Calculated properties

AgAuBr3Cl [Cc] was studied in rVV10, where its Hill shear modulus equals 7.09 GPa, its Young's modulus (Voigt–Reuss–Hill average) equals 19.27 GPa, its highest Gamma-point phonon wavenumber of the calculated cell equals 279.9 cm-1, its mixing enthalpy with respect to C2/c AgAuCl4 and C2/c AgAuBr4 equals 3.626 meV per atom and its Poisson's ratio from the Hill-averaged bulk and shear moduli equals 0.360.